Calculated properties

Crystal & Symmetry & Method & Remark & Result \\
\hline
Mn3PtCu2Sb3 & P3m1 & GGA-PBEsol & - & unit cell volume 165.9 Å³; number of atoms in the cell 9 \\
BiPaO$_4$ & I4$_1$/amd & r²SCAN & - & unit cell volume 327.8 Å³; number of formula units Z 4 \\
BaMn2P2 & I4/mmm & r2SCAN, at 300 K with vibrations & - & unit cell volume 216.4 Å³; number of formula units Z 2; volume per atom 21.64 Å³ \\
Ir1 Mo8 Ni2 Pt4 Ru1 & Imm2, No. 44 & r²SCAN & - & unit cell volume (Z = 2) 467.8 Å³ \\
ZrTiSiGe & Pmmm & GGA-PBEsol & - & unit cell volume 65.94 Å³; number of formula units Z 1; volume per atom 16.48 Å³ \\
AlTi6O3 & P63/mmc & r²SCAN & - & unit cell volume (Z = 2) 247.8 Å³; volume per atom 12.39 Å³ \\
EuMoCoP$_2$ & I$\bar{4}$m2 & GGA-PBEsol & - & unit cell volume (10 atoms) 160.7 Å³ \\
K$_2$ScTlI$_6$ & R3 & PET-OMat-S (machine-learned potential) & - & unit cell volume (hexagonal axes) 1403 Å³; number of formula units Z 3; volume per atom 46.77 Å³ \\
RuPS & P21/c & r²SCAN & - & unit cell volume 180.4 Å³; number of formula units Z 4 \\
V$_4$WCr$_3$N$_4$ & Amm2 & r²SCAN & - & unit cell volume (Z = 2) 239.0 Å³; volume per atom 9.959 Å³ \\
Cs$_2$SrZn$_2$Se$_4$ & C2/m & optB88-vdW & - & unit cell volume (Z = 2) 569.5 Å³; volume per atom 31.64 Å³ \\
C$_{20}$H$_{14}$MnS$_{10}$ & P$\bar{1}$ & rVV10 & - & unit cell volume 591.2 Å³; number of formula units Z 1; volume per atom 13.14 Å³ \\
Sr2HfRuO6 & P4/mmm & GGA-PBE & - & unit cell volume (Z = 1) 133.5 Å³ \\
Ba$_4$Sb$_2$O & Cmcm & r²SCAN & - & unit cell volume 1023 Å³; number of atoms in the cell 28; volume per atom 36.54 Å³ \\
Cd$_2$GeO$_4$ & C2/m & MACE-MPA-0+D3(BJ) (machine-learned potential) & - & unit cell volume (Z = 2) 166.1 Å³ \\
SrCaZr2O6 & P4/mmm & GGA-PBE & - & unit cell volume (10 atoms) 143.6 Å³ \\
beta-TaNO & P2$_1$/c & SevenNet-l3i5 (machine-learned potential) & - & unit cell volume (12 atoms) 130.9 Å³ \\
Y$_2$PtZrO$_6$ & C2/m & r2SCANh & - & unit cell volume (Z = 2) 268.2 Å³ \\
Cd$_3$S$_2$Se & R3m & r2SCAN+SOC & - & unit cell volume (hexagonal axes, 18 atoms) 476.8 Å³ \\
chalcopyrite CdGeAs$_2$ & - & r2SCAN+D3(BJ)-ATM & - & unit cell volume (16 atoms) 399.1 Å³ \\
Pt$_2$Si & P6$_3$/mmc & SevenNet-0 (machine-learned potential) & doubtful: it relaxed to a cell whose proportions differ from the given one's by over 8% & unit cell volume 88.74 Å³; number of atoms in the cell 6; volume per atom 14.79 Å³ \\
Ti$_4$CN$_3$ & C2/m & MACE-MPA-0 (machine-learned potential) & - & unit cell volume (Z = 2) 154.2 Å³; volume per atom 9.639 Å³ \\
YGaAlN3 & Cm & optB88-vdW & - & unit cell volume 314.3 Å³; number of atoms in the cell 24; volume per atom 13.10 Å³ \\
KLuO$_2$ & P6$_3$/mmc & AM05 & - & unit cell volume 121.6 Å³; number of atoms in the cell 8; volume per atom 15.21 Å³ \\
Zr$_4$NiGa & P4/mcc & r²SCAN & - & unit cell volume 233.1 Å³; number of formula units Z 2 \\
Zr$_2$PdSi$_2$ & C2/m & r²SCAN & - & unit cell volume (10 atoms) 169.9 Å³ \\
Sc$_6$AgPb & P$\bar{6}$m2 & r²SCAN & - & unit cell volume 181.7 Å³; number of atoms in the cell 8; volume per atom 22.71 Å³ \\
PtS$_2$ & P6$_3$mc & r2SCAN+rVV10 & - & unit cell volume 116.0 Å³; number of atoms in the cell 6 \\
Fe$_2$P$_2$O$_7$ & C2/m & GGA-PBEsol & - & unit cell volume 239.4 Å³; number of formula units Z 2 \\
NiSc6N4 & I4/mmm & r²SCAN & - & unit cell volume 290.4 Å³; number of formula units Z 2 \\
Ru$_7$Ir & Cmm2 & GFN1-xTB (tight binding) & - & unit cell volume (Z = 2) 226.8 Å³; volume per atom 14.17 Å³ \\
CsScBr$_3$ & P6$_3$/mmc & r2SCAN+rVV10 & - & unit cell volume 321.8 Å³; number of formula units Z 2; volume per atom 32.18 Å³ \\